First-principles data

Q: What does DFT (r2SCAN) give for Mg8Sn3Ge in Pm-3m?
A: The elastic constant (C11) is 95.6 GPa, the elastic constant (C12) is 24.3 GPa and the elastic constant (C44) is 41.3 GPa.

Task: estimate the DFT (r2SCAN) result for the (110) face of Be4TeO7 in F-43m, cubic (top layer a half layer of Be2O4, then Be2TeO3).
Answer: outer atoms move out from slab middle (Be) -0.22 Å and outer atoms move out from slab middle (O) 0.04 Å

Q: What does EAM (force field) give for Ta5Fe in P4/mmm, tetragonal (biaxial ε_∥ = +2.4%, (100) plane) (remark: without LO-TO splitting)?
A: The highest zone-center phonon is 201 cm-1.

Q: What does DFT (r2SCAN) give for the (10-12) face of ErPt2Ga in P63/mmc, hexagonal?
A: The surface energy is 1.42 J/m2.